Simulation summary

According to r²SCAN, Ba2CuUO6 [I4/m] has a magnetization M of 0.00 μB per atom.
At the HSE06 level, orthorhombic zinc tin nitride [Pna2_1] shows a phonon thermal conductivity along a at room temperature from the BTE with HSE06 force constants of 45.68 W m-1 K-1, a b-axis lattice thermal conductivity at room temperature (HSE06, phonon BTE) of 44.07 W m-1 K-1, a κL along c at room temperature (HSE06, phonon BTE) of 47.72 W m-1 K-1, a MFP below which phonons contribute 50% of κ_lat at room temperature (HSE06, BTE) of 259.1 nm, a direction-averaged LTC in the isotopically pure limit at room temperature (phonon BTE at the HSE06 level) of 52.75 W m-1 K-1 and a fraction of the scattering of heat-carrying phonons arising from four-phonon (4ph) processes in an HSE06 Boltzmann transport calculation at room temperature of 5.0 %.
According to r²SCAN+rVV10, K2CaHfSe4 [P2/m] has an average volume per atom of 27.3 Å^3/atom.
At the r²SCAN level, BiMg2O4 [Fd-3m] shows a K/G of 3.05, a compressional wave velocity of 5.58 km/s, a shear wave velocity of 2.66 km/s, a mean sound speed of 3.00 km/s, a Debye temperature of 386 K and a minimum lattice thermal conductivity of 1.1 W m-1 K-1.
At the r²SCAN+rVV10 level, Cmcm YSi(010) on P-62m CaAgAs(10-10) (remark: this method failed a lab check: work of separation) shows a separation work of 1.83 J/m^2.
According to r²SCAN+rVV10, PtS(100) covered by NaBr(110), fit 3 has a separation work of 0.700 J/m^2, a minimum distance across the interface d_min of 2.52 Å and an interface dipole Δ of -0.718 eV.
At the r²SCAN level, TaNiAu2 [P4mm] shows a ΔHf of -0.07 eV atom⁻¹.
According to r²SCAN, Cr6RuSi [Pm-3] has a normalized volume derivative of the magnetic moment, (V/M)(dM/dV) of 3.54 and a B of 120 GPa.
According to r²SCAN, Mg16Al12Ge [R3m] has a DOS(EF) of 0.34 per eV per atom.
According to HSE06, NaLi2Rh3Se6 [R-3] has a calculated band gap of 1.52 eV.
According to r²SCAN, YMnC2 [Amm2] has a ΔHf of -0.36 eV atom⁻¹.
At the vdW-DF3-opt1 level, a 2D slab of Ni5AlSe2 [I4/mmm] (1 layer) shows a cleavage energy Ecl of 0.39 J/m^2.
According to r²SCAN, the (10-10) facet of Tl3AsO4 (thallium(I) arsenate) [P6_3] (outermost layer Tl, subsurface O and Tl, from the bulk band edges) has a surface ionization potential of 5.53 eV.
At the PBEsol level, the (11-20) facet of Ca4Se3 [R-3m] (10.3 Å film) shows a WF of 2.63 eV.
At the r²SCAN level, La4Y3 [Immm] shows a bulk resistivity times mean free path along the axis where the product is largest of 40.6 ×10⁻¹⁶ Ω m².
According to r²SCAN+rVV10 with HSE06 band edges, S-site F in Cd4TeSe2S [I-42m] (remark: further charges may be stable) has a (1+/1-) transition level above the valence band of 1.40 eV and a (1+/1-) transition level below the conduction band of 0.16 eV.
According to r²SCAN, Fe3Sn4 [C2/m] has a ΔHf of 0.12 eV atom⁻¹.
According to r²SCAN+rVV10, GaOBr [Pca21] has a conduction-band effective mass along c of 0.35 m0, a me*[100] of 0.40 m0 and an electron m* (∥ b) of 0.40 m0.
According to DD-RSH-CAM, the Fe interstitial in periclase (magnesium oxide) (remark: further charges may be stable) has a PL FWHM (300 K, hole capture, initial charge +1) of 0.83 eV.
According to r²SCAN shifted to the HSE06 gap, ferroelectric barium aluminate has a refractive index n (λ → ∞) of 1.66, a high-frequency dielectric constant ε∞ of 2.76, a n at 589 nm of 1.68, a birefringence Δn at long wavelengths of 0.002, a birefringence Δn at 589 nm of 0.002 and an Abbe number of 58.
According to r²SCAN+rVV10, Li13Sn5 [P-3m1] has an elongation of the Wulff polyhedron of 1, a degree of flatness of the equilibrium particle shape of 1.075, a largest {hkl} Wulff area fraction of 39 %, a surface energy weighted by Wulff facet area fractions of 0.70 J/m^2, an energy of formation of a 5 nm nanocrystal of -0.342 eV atom⁻¹ and a Wadell sphericity of the Wulff polyhedron of 0.92.
At the r²SCAN level, CaAg6Au6 [Immm] shows an Ag 4d PDOS per atom integrated over occupied states of 9.9, an EF-referenced center of mass of the occupied Ag 4d partial DOS of -4.64 eV, an Au 5d PDOS per atom integrated over occupied states of 9.8 and an EF-referenced center of mass of the occupied Au 5d partial DOS of -4.56 eV.
According to HSE06, the H interstitial in Er3CuSnS7 [P6_3] (remark: 4f levels left out) has a (1+/1-) transition level above the valence band of 1.90 eV and a (1+/1-) transition level below the conduction band of 0.58 eV.
According to r²SCAN, a random alloy of Cu2Cd0.5Zn0.5GeS4 [Pmn21] has an average volume per atom of 19.2 Å^3/atom.
According to r²SCAN, CaEuPb2 [P4/mmm] has a magnetization M of 0.00 μB per atom.
At the r²SCAN level, Mg2Au2Sn [P4/mbm] (remark: metallic, and in good metals electrons carry most of the heat) shows a K/G of 3.31, a compressional wave velocity of 3.44 km/s, a shear wave velocity of 1.60 km/s, a mean sound speed of 1.80 km/s, a Debye temperature of 199 K and a minimum lattice thermal conductivity of 0.51 W m-1 K-1.
According to r²SCAN, La4ZnIn3 [P4/mmm] has an In 5s PDOS per atom integrated over occupied states of 1.2, an EF-referenced center of mass of the occupied In 5s partial DOS of -5.25 eV, an In 5p PDOS per atom integrated over occupied states of 2.0 and an EF-referenced center of mass of the occupied In 5p partial DOS of -1.35 eV.
At the PBEsol+SOC level, GdCoC2 [Cc] shows an electronic DOS in a window of about ±0.2 eV centered on the Fermi energy of 0.306 states/eV per atom, a largest local magnetic moment (spin contribution) of 6.722 μ_B and a maximum absolute site-resolved orbital moment m_orb of 0.038 μ_B.
According to r²SCAN, Y2PdGa12 [P4/nbm] has a plasma frequency of 3.78 eV, an rms band velocity at the Fermi level of 6.88 ×10⁵ m/s, a ρ0 × λ of 26.5 ×10⁻¹⁶ Ω m², a minimum plasma frequency of 2.50 eV, a Drude plasma energy (maximum over directions) of 4.28 eV and a resistivity × MFP along the best axis of 21.5 ×10⁻¹⁶ Ω m².
At the PBEsol level, Au-site Zn in Lu2Au2In [P4/mbm] (1 in 12) shows an electronic DOS in a window of about ±0.4 eV centered on the Fermi energy of 0.525 states/eV per atom.
According to r²SCAN+rVV10, amorphous Ga9Se91 has a density ρ of 4.295 g cm⁻³, a Young's modulus of 13.534 GPa, a mean bond length of 2.375 Å and an energy of formation ΔEf of -0.054 eV atom⁻¹.
At the r²SCAN level, Ba2CuWO6 [I4/mmm] (at 600 K) shows a lattice contribution to the thermal conductivity along a within one grain of size 100 nm of 2.6 W m-1 K-1, a κL ∥ b (within one 100 nm grain) of 2.6 W m-1 K-1 and a single-grain lattice thermal conductivity κl (c axis, 100 nm grain) of 1.6 W m-1 K-1.